First-principles data

| crystal | symmetry | functional | result |
|---|---|---|---|
| Ca2LaRh | No. 63 | r²SCAN | Vzz(Ca) 0.75 ×10²¹ V/m²; electric field gradient asymmetry η at the calcium nucleus 0.53; Ca quadrupolar coupling magnitude 0.745 MHz; Ca NQR frequency ν_NQR (highest line) 0.155 MHz; Vzz(La) -2.84 ×10²¹ V/m²; electric field gradient asymmetry η at the lanthanum nucleus 0.42 |
| La3Fe4Ga4 | No. 217 | r²SCAN | Vzz(Ga) -7.86 ×10²¹ V/m²; electric field gradient asymmetry η at the gallium nucleus 0.17; Ga quadrupolar coupling magnitude 32.5 MHz; Ga NQR frequency ν_NQR (highest line) 16.3 MHz |
| TaCo2Cu | No. 123 | r²SCAN | Vzz(Ta) -0.40 ×10²¹ V/m²; electric field gradient asymmetry η at the tantalum nucleus 0.00; Ta quadrupolar coupling magnitude 30.9 MHz; Ta NQR frequency ν_NQR (highest line) 6.62 MHz; Vzz(Co) -2.89 ×10²¹ V/m²; electric field gradient asymmetry η at the cobalt nucleus 0.30 |
| V3W3Ge2 | No. 155 | r²SCAN | Vzz(Ge) 0.52 ×10²¹ V/m²; electric field gradient asymmetry η at the germanium nucleus 0.00; Ge quadrupolar coupling magnitude 2.47 MHz; Ge NQR frequency ν_NQR (highest line) 0.411 MHz |
| Zr6C2N | P42/mnm | r²SCAN | Vzz(C) 0.55 ×10²¹ V/m²; electric field gradient asymmetry η at the carbon nucleus 0.28; Vzz(N) -0.46 ×10²¹ V/m²; electric field gradient asymmetry η at the nitrogen nucleus 0.49; N quadrupolar coupling magnitude 0.230 MHz; N NQR frequency ν_NQR (highest line) 0.200 MHz |
| Sr5Rh2Ag2 | No. 64 | r²SCAN | Vzz(Rh) 0.91 ×10²¹ V/m²; electric field gradient asymmetry η at the rhodium nucleus 0.25; Vzz(Ag) -2.55 ×10²¹ V/m²; electric field gradient asymmetry η at the silver nucleus 0.06 |
| PmAsO4 | I41/amd | r²SCAN | Vzz(As) -3.57 ×10²¹ V/m²; electric field gradient asymmetry η at the arsenic nucleus 0.00; As quadrupolar coupling magnitude 26.9 MHz; As NQR frequency ν_NQR (highest line) 13.4 MHz; Vzz(O) 12.7 ×10²¹ V/m²; electric field gradient asymmetry η at the oxygen nucleus 0.07 |
| C7H6Cl2N2O | No. 14 | r²SCAN+rVV10 | Vzz(O) -14.1 ×10²¹ V/m²; electric field gradient asymmetry η at the oxygen nucleus 0.41; O quadrupolar coupling magnitude 8.73 MHz; O NQR frequency ν_NQR (highest line) 2.54 MHz |
| Mg2InSn2 | No. 65 | r²SCAN | Vzz(Mg) -0.21 ×10²¹ V/m²; electric field gradient asymmetry η at the magnesium nucleus 0.86; Mg quadrupolar coupling magnitude 1.02 MHz; Mg NQR frequency ν_NQR (highest line) 0.275 MHz; Vzz(In) 5.76 ×10²¹ V/m²; electric field gradient asymmetry η at the indium nucleus 0.58 |
| TlTa(PO4)2 | No. 12 | r²SCAN | Vzz(Tl) -5.00 ×10²¹ V/m²; electric field gradient asymmetry η at the thallium nucleus 0.85; Vzz(Ta) -6.94 ×10²¹ V/m²; electric field gradient asymmetry η at the tantalum nucleus 0.78; Ta quadrupolar coupling magnitude 532 MHz; Ta NQR frequency ν_NQR (highest line) 107 MHz |
| stannic iodate | No. 2 | r²SCAN+rVV10 | Vzz(Sn) -5.68 ×10²¹ V/m²; electric field gradient asymmetry η at the tin nucleus 0.35 |
| Ca2FePt3Si4 | No. 115 | r²SCAN | Vzz(Ca) 1.00 ×10²¹ V/m²; electric field gradient asymmetry η at the calcium nucleus 0.01; Ca quadrupolar coupling magnitude 0.988 MHz; Ca NQR frequency ν_NQR (highest line) 0.212 MHz; electric field gradient asymmetry η at the iron nucleus 0.00 |